Crystal & Symmetry & Theory & Result \\
\hline
CuPt & Pmma & HISS & volume of the conventional unit cell 54.09 Å³; number of formula units Z 2; volume per atom 13.52 Å³ \\
Mg3TiO5 & R-3m & DFT-r2SCAN & volume of the conventional unit cell (hexagonal axes) 2218 Å³; number of formula units Z 24; volume per atom 10.27 Å³ \\
monoclinic ZnSiO$_3$ pyroxene & - & DFT-r2SCAN & volume of the conventional unit cell (40 atoms) 443.6 Å³ \\
NiAgIn4 & P4/mmm & DFT-r2SCAN & volume of the conventional unit cell (6 atoms) 129.6 Å³ \\
Ba3Y2O6 & I4/mmm & DFT-r2SCAN & volume of the conventional unit cell (22 atoms) 410.7 Å³; volume per atom 18.67 Å³ \\
FeAlSn & I4mm & MS1 & volume of the conventional unit cell (Z = 2) 92.75 Å³ \\
Au-Cu-Sn compound AuCu$_3$Sn$_4$ & P-6m2 & DFT-PBEsol & volume of the conventional unit cell 309.0 Å³; number of formula units Z 2 \\
Hg8Sb3O4F15 & P-1 & DFT-r2SCAN & volume of the conventional unit cell 550.8 Å³; number of formula units Z 1; volume per atom 18.36 Å³ \\
AlZrCN & R3m & DFT-PBEsol & volume of the conventional unit cell (hexagonal axes, 12 atoms) 130.0 Å³ \\
CsAsO$_2$ & P6$_3$/mmc & DFT-PBEsol & volume of the conventional unit cell 131.6 Å³; number of atoms in the cell 8 \\
chalcopyrite ZnSnP2 & I-42d & r2SCAN+rVV10 & volume of the conventional unit cell 357.8 Å³; number of formula units Z 4; volume per atom 22.36 Å³ \\
P & I-43d & DFT-PBE & volume of the conventional unit cell 271.2 Å³; number of atoms in the cell 16 \\